DFT results

[DFT-HSE06] V₃O₄F₂ in P1: computed VBM–CBM gap = 1.19 eV
[DFT-HSE06] C₈H₅MnO₃ in P2₁/c: computed VBM–CBM gap = 5.20 eV
[SCAN+rVV10] V2Mo2Al3 in R-3m, (0001) surface, 12.3 Å film: computed VBM–CBM gap = 0.00 eV
[B1WC] SbSe₂ in C2/m: computed VBM–CBM gap = 1.26 eV
[DFT-HSE06] Ca₉Ga₁₀Nb₂Si₆O₄₂ in P1: computed VBM–CBM gap = 2.19 eV
[DFT-HSE06] Ba₂RhIrN₂ in Pmmm: computed VBM–CBM gap = 0.00 eV
[DFT-HSE06] HfTaV2O6 in R3: computed VBM–CBM gap = 0.00 eV
[DFT-HSE06] Bi₂SO₆ in C2/c, (001) surface plane, 11.7 Å film: computed VBM–CBM gap = 4.52 eV
[DFT-HSE06] CaZr₀.₇₅Rh₀.₂₅O₃ in Pnma, substitutionally disordered alloy: computed VBM–CBM gap = 1.28 eV
[DFT-r2SCAN] Gd₂AgAl₃ in R3̄m: computed VBM–CBM gap = 0.00 eV
[DFT-HSE06] Gd₂V₂O₇ in Fd3̄m: computed VBM–CBM gap = 1.95 eV
[DFT-HSE06] SrHgBr₄ in I4₁/a: computed VBM–CBM gap = 3.33 eV
[r2SCAN+U] Mn₂Rh₂O₇ in Fd3̄m: computed VBM–CBM gap = 0.00 eV
[DFT-HSE06] C₄H₂O₄N₂ in P2₁/c: computed VBM–CBM gap = 3.78 eV
[revM06] C₆H₁₀Se₆ in C2, at 6 GPa: computed VBM–CBM gap = 3.17 eV
[DD-r2SCANH] γ-GeSi₂N₄, at 2.5 GPa: computed VBM–CBM gap = 5.27 eV
[r2SCAN+U] CaGa₂VO₆ in C2/c: computed VBM–CBM gap = 1.65 eV
[r2SCAN+U] W7O18(PO4)2 in P321: computed VBM–CBM gap = 2.85 eV
[HISS] TaCoAl₅ in P4/mmm: computed VBM–CBM gap = 0.00 eV
[DFT-HSE06] Cs2Mn3InF12 in R-3m: computed VBM–CBM gap = 0.00 eV
[DFT-r2SCAN] Hf10Ge7 in P-31m: computed VBM–CBM gap = 0.00 eV
[DFT-HSE06] PbSiO3 in Amm2: computed VBM–CBM gap = 2.29 eV
[r2SCAN+U] Na2V2(PO4)(SO4)F3 in P42/m: computed VBM–CBM gap = 1.66 eV
[DFT-HSE06] Hf3ZrO8 in Pm: computed VBM–CBM gap = 4.78 eV